GFN1-xTB (tight binding) run on tetragonal SiSn (I-4m2, #119) finished: cell volume = 75.63 Å³, number of formula units Z = 2